* ordered Mg0.25Hg0.75O (space group Cmmm): PET-OMat-S (machine-learned potential) cell volume V (16 atoms) 224.2 Å³, volume per atom 14.01 Å³
* ZrW4O12 (space group P21/c): r²SCAN+rVV10 cell volume V 400.9 Å³, number of formula units Z 2, volume per atom 11.79 Å³
* hafnium iridium silicide (Hf3IrSi4) (space group Pm): PBEsol cell volume V (8 atoms) 127.0 Å³
* gallium manganese silicide (Ga2MnSi) (space group Fm-3m): PBE (remark: not the ground state) cell volume V 261.9 Å³, number of formula units Z 4
* Y-Mn-Co compound Y2MnCo3 (space group P6/mmm): r2SCAN cell volume V 214.2 Å³, number of formula units Z 2, volume per atom 17.85 Å³
* NaTlS3 (space group Cm): r²SCAN+rVV10 cell volume V (Z = 2) 251.9 Å³
* RbKAs2F12 (space group P-1): PBEsol cell volume V (16 atoms) 243.0 Å³
* Ru-Au compound RuAu3 (space group Cmmm): optB86b-vdW cell volume V 132.0 Å³, number of formula units Z 2, volume per atom 16.50 Å³
* sodium scandium gold oxide (NaSc2AuO4) (space group P-1): PBE cell volume V 114.8 Å³, number of formula units Z 1, volume per atom 14.35 Å³
* K2CdSiTe4 (space group I-42m): BEEF-vdW cell volume V 564.3 Å³, number of formula units Z 2
* Sr4HfTiO8 (space group Pbam): r2SCAN cell volume V 400.4 Å³, number of formula units Z 2
* GaVO3 (space group C2/c): r²SCAN+U cell volume V (Z = 8) 433.6 Å³, volume per atom 10.84 Å³
* Si2GeSn (space group P-4m2): r²SCAN+rVV10 cell volume V 96.53 Å³, number of formula units Z 1
* UAsTe (space group I4/mmm): r2SCAN cell volume V (12 atoms) 312.5 Å³
* strontium oxide (SrO) (space group P63/mmc): r2SCAN cell volume V (Z = 2) 67.68 Å³
* KLiSi2O5 (space group P21): PBE cell volume V (Z = 2) 247.1 Å³
* O3-type NaCoO2: PET-OMat-S (machine-learned potential) cell volume V (hexagonal axes) 115.4 Å³, number of atoms in the cell 12, volume per atom 9.615 Å³
* C15 ZrZn2 (space group Fd-3m): PBE cell volume V 405.6 Å³, number of atoms in the cell 24
* phi-AgIn2: r2SCAN cell volume V 268.4 Å³, number of formula units Z 4
* ThPtAsN (space group P4/nmm): r2SCAN cell volume V 147.6 Å³, number of formula units Z 2
* Hf-Ni-Ga compound Hf2NiGa8 (space group P4/mmm): r2SCAN cell volume V 178.2 Å³, number of atoms in the cell 11
* barium osmium iridium boride (Ba2Os3IrB4) (space group P-4m2): r2SCAN cell volume V 183.0 Å³, number of formula units Z 1
* KGe2Br5 (space group I4/mcm): PBEsol cell volume V 929.8 Å³, number of atoms in the cell 32
* cesium copper oxide (Cs3CuO3) (space group C2/m): r²SCAN+rVV10 cell volume V 614.9 Å³, number of formula units Z 4, volume per atom 21.96 Å³